DFT results

* ReMoS3Te (space group P3m1): rev-vdW-DF2 E_f -0.56 eV/atom
* Ce₃Li₃PuSe₈ (space group R3̄m, rhombohedral): r2SCAN+rVV10 local magnetic moment on Ce 0.85 μB, local magnetic moment on Pu 4.50 μB
* Y3CuS2 (space group Immm): r2SCAN average Bader volume of Y 15.9 Å3, average Bader volume of Cu 29.3 Å3, average Bader volume of S 27.1 Å3
* Sr2TeS (space group P4/mmm): r2SCAN+rVV10 linear pressure coefficient of Eg -59.0 meV/GPa, calculated slope of Eg versus the natural logarithm of volume 2.53 eV, calculated direct band gap deformation potential ∂Eg,dir/∂ln V 2.53 eV, modulus of hydrostatic compression 42.9 GPa
* AlGaInP₃ (space group Imm2, orthorhombic): PBEsol atomic volume 21.9 Å³ per atom
* Ca₃Ga₃O₁₄SbSi₂ (space group P321, trigonal): G0W0 from r2SCAN (with r2SCAN's spin-orbit coupling added) calculated G0W0+SOC direct band gap 6.65 eV, calculated G0W0+SOC direct–fundamental gap difference 0.07 eV
* IrSi₂TiY₂ (space group P4̄m2, tetragonal): r2SCAN (remark: doubtful) net magnetization 0.24 Bohr magnetons per atom
* perovskite GeO₃Zn (space group Pnma, orthorhombic): r2SCAN shear modulus 117 GPa, Young's modulus 302 GPa
* PtSb(101̄0) (P6₃/mmc) deposited on SrO(100) (Fm3̄m): r2SCAN+rVV10 (remark: this method failed a lab check: work of separation) ideal work of separation 0.509 J m⁻²
* MgSc₂Zn₃ (space group P3̄m1, trigonal): r2SCAN E_f -0.35 eV/atom
* Zr2TiN (space group R-3m): r2SCAN D_calc 5.96 g/cm³, energy above the convex hull of competing phases 159 meV atom⁻¹, atomization energy per atom 6.12 eV/atom, Fermi-level density of states 0.60 per eV per atom
* CuInMnSe₃ (space group Cm, monoclinic): r2SCAN+rVV10 (remark: without LO-TO splitting) highest optical phonon frequency at Γ 235 1/cm